DFT results

DFT-r2SCAN run on Ru14B9 (P-6), (0001) face, slab: large finished: N adsorption energy (r2SCAN) = -1.46 eV, O adsorption energy (r2SCAN) = -0.80 eV, difference in adsorption energies (N minus O) at the r²SCAN level = -0.67 eV